barium platinum arsenide BaPt4As6 (C2/c) | DFT (r2SCAN) | hull distance: 0.0 meV atom⁻¹ | E_coh per atom: 4.59 eV atom⁻¹ | crystallographic density Dx: 10.25 g/cc | ΔEf with SOC: -0.756 eV atom⁻¹